DFT results

The (100) facet of Zn$_{3}$Ti$_{3}$N (Fd$\bar{3}$m, no. 227) (outermost layer a half layer of Ti, subsurface Ti) was studied in DFT-r2SCAN, where its electron work function equals 3.65 eV.